Computed values

r²SCAN predicts that the 119Sn Mössbauer spectrum of In2Ga6Sn (P-3m1) has an isomer shift against CaSnO3 or SnO2 (Sn) of 2.27 mm/s, a quadrupole splitting (Sn) of 0.63 mm/s, a field gradient Vzz (Sn) of -7.55 ×10²¹ V/m² and a field gradient's asymmetry (Sn) of 0.00.
r2SCAN with HSE06 band edges gives F at the S position (F(S)) in HfOS (P2_13) (in the growth that favours it most) a formation energy with Fermi level at valence band top (charge +1) of -1.77 eV and a formation energy with Fermi level at valence band top (charge 0) of 2.18 eV.
r²SCAN predicts that MgGa2GeN4 (Pmn21) has a density of 5.26 g/cm³, an energy above competing phases of 4 meV/atom and a cohesive energy of 4.49 eV/atom.
r2SCAN with HSE06 band edges gives N on O's site in ZnAl2O4 spinel (Fd-3m) a transition level above valence band (+2/+1) of 0.59 eV, a transition level below conduction band (+2/+1) of 5.39 eV, a transition level above valence band (+1/0) of 1.25 eV, a transition level below conduction band (+1/0) of 4.74 eV, a transition level above valence band (0/-1) of 2.34 eV and a transition level below conduction band (0/-1) of 3.64 eV.
r2SCAN+rVV10 gives LaOI (P4/nmm) an isochoric specific heat at 298 K of 0.241 J/(g K).
HSE06 predicts that Hg3HfSe2Br6 (P2_1/c) has a calculated smallest direct gap of 3.281 eV.
HSE06 predicts that rubidium magnesium bismuth antimonide (Rb2Mg2BiSb) (P4mm) has a calculated least direct gap of 1.45 eV, a calculated band gap with spin-orbit coupling of 0.93 eV and a calculated least direct gap with spin-orbit coupling of 1.00 eV.
r2SCAN + SOC predicts that positive charge carriers (holes) in K2NiF4-type Rb2MgF4 (I4/mmm) (remark: The holes are so heavy that they may hop rather than move in bands, which the calculation assumes) has a Seebeck coefficient at 900 K (doping 1e+18 per cm³) of 967 μV/K, a Seebeck coefficient at 900 K (doping 1e+19 per cm³) of 769 μV/K, a Seebeck coefficient at 900 K (doping 1e+20 per cm³) of 571 μV/K and a Seebeck coefficient at 900 K (doping 1e+21 per cm³) of 373 μV/K.
r2SCAN+rVV10 gives C16H20AuN4NaO4S6 (P-1) an elastic constant (C11) of 17.9 GPa, an elastic constant (C12) of 9.3 GPa, an elastic constant (C13) of 9.3 GPa, an elastic constant (C22) of 37.9 GPa, an elastic constant (C23) of 9.3 GPa and an elastic constant (C33) of 20.1 GPa.
an independent-particle absorption spectrum (r2SCAN+U, shifted to HSE06's gap) gives Ni3GeO6 (R3) (gap: HSE06, wavelength: 589, thickness: 500) a calculated height of the onset of absorption above the band gap of 0.07 eV, a refractive index at 589 nm of 3.43 and a birefringence at 589 nm of 0.262.
r²SCAN gives La2RhZn3Ge4 (P-4m2) a width of hyperbolic range of 0.00 eV and a mean interband ε2 from 800 to 2500 nm of 41.
r2SCAN shifted to the HSE06 gap predicts that Ba2CaIn2O6 (I4/mmm) has a refractive index at long wavelengths of 1.97, an electronic permittivity of 3.88, a refractive index at 589 nm of 2.03, a birefringence at long wavelengths of 0.025, a birefringence at 589 nm of 0.030 and an onset of direct absorption at 1 per μm of 3.17 eV.
r²SCAN gives the Zr-Pd compound ZrPd7 (I4/mmm) a resistivity times mean free path along worst axis of 18.6 ×10⁻¹⁶ Ω m².
r²SCAN predicts that η-Ta2N3 has a resistivity times mean free path along worst axis of 52.3 ×10⁻¹⁶ Ω m².
LMBJ predicts that cobalt bismuth sulfide (CoBiS4) (C2/m) has a calculated band gap of 0.00 eV.
r2SCAN+D3(BJ)-ATM predicts that C4H20Cl6Ir2O6 (P-1) (-1.6% biaxial strain in the (001) plane) has a volume of 10.9 Å³ per atom.
HSE06+D3 gives Li2TeIBr5 (Cm) a lowest optical phonon at the zone centre (negative if imaginary) of 54.03 cm⁻¹.
r²SCAN gives a random alloy of Ga0.75P0.25N (P63mc) (remark: The cell didn't keep the structure that is given, since its atoms moved up to 1.6 Å from their sites, so its values are those of a distorted form) a mean lengths of the given structures bonds (Ga–N) of 2.00 Å and a mean lengths of the given structures bonds (P–N) of 2.04 Å.
r2SCAN+rVV10 predicts that strontium tin nitride (Sr2Sn2N) (P2_1/m) has a plasma frequency of 2.06 eV, a rms Fermi velocity of 3.79 ×10⁵ m/s, a resistivity times mean free path of 49.8 ×10⁻¹⁶ Ω m², a lowest plasma frequency of 0.75 eV, a highest plasma frequency of 3.10 eV and a resistivity times mean free path along best axis of 23.8 ×10⁻¹⁶ Ω m².
r²SCAN predicts that indium aluminum chromium sulfide (InAl2CrS6) (C2/c) (at 600 K) has a lattice thermal conductivity within one 100 nm grain (a) of 1.3 W/(m K), a lattice thermal conductivity within one 100 nm grain (b) of 1.3 W/(m K) and a lattice thermal conductivity within one 100 nm grain (c) of 1.7 W/(m K).
r²SCAN predicts that LaScNi2 (R-3m) has a plasma frequency of 3.90 eV, a rms Fermi velocity of 3.87 ×10⁵ m/s, a resistivity times mean free path of 13.0 ×10⁻¹⁶ Ω m², a lowest plasma frequency of 3.37 eV, a highest plasma frequency of 4.14 eV and a resistivity times mean free path along best axis of 11.8 ×10⁻¹⁶ Ω m².
r²SCAN gives K2PtS2 (Immm) (+3% biaxial strain in the (010) plane) a lowest optical phonon at the zone centre (negative if imaginary) of 84.87 cm⁻¹, a mean electronic relative permittivity of 5.043 and a long-wavelength refractive index (mean over directions) of 2.246.
r²SCAN gives the Ti-Ni-Bi compound Ti3Ni4Bi4 (I-42m) (at 600 K) a lattice thermal conductivity (a) of 3.8 W/(m K), a lattice thermal conductivity (b) of 3.8 W/(m K) and a lattice thermal conductivity (c) of 3.5 W/(m K).
r²SCAN gives the Mg-Pt-Al compound MgPtAl (Pnma) an electrons per atom (filled shells, Pt 5d) of 9.2, a band centre from the Fermi level (filled shells, Pt 5d) of -3.99 eV, an electrons per atom (filled shells, Al 3p) of 2.5 and a band centre from the Fermi level (filled shells, Al 3p) of -3.82 eV.